Calculated properties

According to LDA, Ta3W [P2/m] has an electronic DOS in a window of about ±0.2 eV centered on the Fermi energy of 0.968 states/eV per atom and a mean Fermi speed of 5.167 10⁵ m/s.
According to HSE06, rhombohedral Al3Ca2Rh [R-3m] has an electronic DOS in a window of about ±0.2 eV centered on the Fermi energy of 0.383 states/eV per atom.